Calculated properties

## Ge<sub>25</sub>S<sub>52</sub>Sb<sub>23</sub> glass
HSE06 results
remark: a learned potential made the glass
calculated gap without tail states: 2.145 eV

## amorphous As25Se75
r2SCAN+D3 results
remark: a learned potential made the glass
calculated gap without tail states: 1.568 eV

## Sb<sub>21</sub>Te<sub>79</sub> glass
HSE06 results
remark: a learned potential made the glass
calculated gap without tail states: 1.058 eV